Calculated properties

tetragonal BaRu4Si4 (space group #86) by r²SCAN => ρλ product along the least favorable axis 125 ×10⁻¹⁶ Ω m²
tetragonal FeCuGe (space group #129) by r²SCAN => ρλ product along the least favorable axis 12.1 ×10⁻¹⁶ Ω m², transport spin polarisation 48 %
trigonal Ti8Sn4ON3 (space group #164) by r²SCAN => ρλ product along the least favorable axis 43.6 ×10⁻¹⁶ Ω m²
MnP-type PtGe (space group Pnma) by r²SCAN => ρλ product along the least favorable axis 21.0 ×10⁻¹⁶ Ω m²